Calculated properties

DFT-r2SCAN run on Y3Co2Sn7 [Cmmm] finished: Re(ε) at 633 nm = 2.9, absorptive part ε_2 of the complex permittivity for 633 nm light = 26
DFT-r2SCAN run on trigonal La2Au4SnBi [No. 164] finished: Re(ε) at 633 nm = -4.4, absorptive part ε_2 of the complex permittivity for 633 nm light = 18
DFT-r2SCAN run on CaIr3B2 [P6/mmm] finished: Re(ε) at 633 nm = 12, absorptive part ε_2 of the complex permittivity for 633 nm light = 12
DFT-r2SCAN run on tetragonal YIr4Sn6 [No. 121] finished: Re(ε) at 633 nm = 14, absorptive part ε_2 of the complex permittivity for 633 nm light = 12
DFT-r2SCAN run on tetragonal ScTa4Ru5 [No. 123] finished: Re(ε) at 633 nm = 11, absorptive part ε_2 of the complex permittivity for 633 nm light = 18
DFT-r2SCAN run on tetragonal MnPt5Bi [No. 123] finished: Re(ε) at 633 nm = -8.5, absorptive part ε_2 of the complex permittivity for 633 nm light = 30
DFT-r2SCAN run on tetragonal Ca4AuSn3 [No. 123] finished: Re(ε) at 633 nm = -7.2, absorptive part ε_2 of the complex permittivity for 633 nm light = 11
DFT-r2SCAN run on tetragonal La2PdZn3Ge4 [No. 115] finished: Re(ε) at 633 nm = -2.7, absorptive part ε_2 of the complex permittivity for 633 nm light = 25
DFT-r2SCAN run on tetragonal SrAu6Ge2 [No. 123] finished: Re(ε) at 633 nm = -5.3, absorptive part ε_2 of the complex permittivity for 633 nm light = 19
DFT-r2SCAN run on TaNbNiPt [P4mm] finished: Re(ε) at 633 nm = 7.2, absorptive part ε_2 of the complex permittivity for 633 nm light = 27
DFT-r2SCAN run on tetragonal CuAg2 [No. 139] finished: Re(ε) at 633 nm = -15, absorptive part ε_2 of the complex permittivity for 633 nm light = 2.6
DFT-r2SCAN run on trigonal SrIn6Sn2 [No. 164] finished: Re(ε) at 633 nm = -32, absorptive part ε_2 of the complex permittivity for 633 nm light = 28
DFT-r2SCAN run on CaMg2Pd9 [P4/mmm] finished: Re(ε) at 633 nm = -3.2, absorptive part ε_2 of the complex permittivity for 633 nm light = 16
DFT-r2SCAN run on rhombohedral MgIn6Ga8 [No. 148] finished: Re(ε) at 633 nm = -42, absorptive part ε_2 of the complex permittivity for 633 nm light = 28
DFT-r2SCAN run on orthorhombic Sc3RuB7 [No. 63] finished: Re(ε) at 633 nm = 9.5, absorptive part ε_2 of the complex permittivity for 633 nm light = 15
DFT-r2SCAN run on MgAg6Al [P-6m2] finished: Re(ε) at 633 nm = -20, absorptive part ε_2 of the complex permittivity for 633 nm light = 7.1
DFT-r2SCAN run on orthorhombic Mg6Pd5Sn [No. 71] finished: Re(ε) at 633 nm = -12, absorptive part ε_2 of the complex permittivity for 633 nm light = 11
r2SCAN+rVV10 run on ScHfTe4 [P2/m] finished: Re(ε) at 633 nm = 5.0, absorptive part ε_2 of the complex permittivity for 633 nm light = 14
DFT-r2SCAN run on tetragonal Ir3ZnGa2 [No. 123] finished: Re(ε) at 633 nm = 2.5, absorptive part ε_2 of the complex permittivity for 633 nm light = 15
DFT-r2SCAN run on orthorhombic ScHfCu6 [No. 25] finished: Re(ε) at 633 nm = -0.57, absorptive part ε_2 of the complex permittivity for 633 nm light = 13
DFT-r2SCAN run on orthorhombic ZrB (zirconium monoboride) [No. 62] finished: Re(ε) at 633 nm = 6.1, absorptive part ε_2 of the complex permittivity for 633 nm light = 15
DFT-r2SCAN run on orthorhombic Ru3IrGa4 [No. 47] finished: Re(ε) at 633 nm = 2.9, absorptive part ε_2 of the complex permittivity for 633 nm light = 6.6
DFT-r2SCAN run on La3Zn2Al [P-3m1] finished: Re(ε) at 633 nm = -3.3, absorptive part ε_2 of the complex permittivity for 633 nm light = 22
DFT-r2SCAN run on cubic TiCu4Au [No. 216] finished: Re(ε) at 633 nm = 2.7, absorptive part ε_2 of the complex permittivity for 633 nm light = 24